First-principles data

V3Pt5 [P4/mmm] by PBEsol+DMFT -> Sommerfeld coefficient 19.576 mJ/(mol K²)
CInNbSc [P-3m1] by PBEsol+DMFT -> Sommerfeld coefficient 4.820 mJ/(mol K²)
Pd2PtV [P4/mmm] by PBEsol+DMFT -> Sommerfeld coefficient 50.56 mJ/(mol K²)
VP4 [C2/m], (001) surface, 19.5 Å film by PBEsol+DMFT -> Sommerfeld coefficient 6.450 mJ/(mol K²)
CoLiN [Pmn21] by PBEsol+DMFT -> Sommerfeld coefficient 5.565 mJ/(mol K²)
Ag3Ti2 [I4/mmm], P = 5 GPa by PBEsol+DMFT -> Sommerfeld coefficient 24.140 mJ/(mol K²)
MoTi4 [I4/m] by PBEsol+DMFT -> Sommerfeld coefficient 23.585 mJ/(mol K²) [experimental value: Ti0.8Mo0.2 (alloy, Im-3m): Sommerfeld coefficient = 7.1 mJ/(mol K²) (quenched, nominal composition, low-temperature specific heat)]
VAl8 [I4/mmm] by PBEsol+DMFT -> Sommerfeld coefficient 24.849 mJ/(mol K²)